Computed values

PBE+D3(BJ) run on WPF in P-6m2 finished: unit cell volume = 88.26 Å³, number of atoms in the cell = 6
r2SCAN+rVV10 run on tantalum tungsten selenide TaWSe4 in Pm finished: unit cell volume = 127.6 Å³, number of formula units Z = 1, volume per atom = 21.27 Å³
LDA run on rock-salt barium oxide finished: unit-cell volume = 162.6 Å³, number of atoms in the cell = 8
GGA-PBEsol run on hafnium tin sulfide HfSnS4 in Pnc2 finished: volume of the unit cell = 261.5 Å³, number of formula units Z = 2
PBEsol+D3 run on Sr3BaS4 in P4/mmm finished: unit cell volume = 221.5 Å³, number of formula units Z = 1
GGA-PBEsol run on In6P5As in Pmm2 finished: cell volume = 310.0 Å³, number of formula units Z = 1
PET-OMat-S (machine-learned potential) run on Cs2Sn2Cl3Br3 in P-4m2 finished: conventional cell volume (10 atoms) = 385.6 Å³
MACE-MPA-0+D3(BJ) (machine-learned potential) run on gallium scandium oxide Ga3ScO6 in R32 finished: volume of the conventional unit cell (hexagonal axes) = 617.2 Å³, number of formula units Z = 6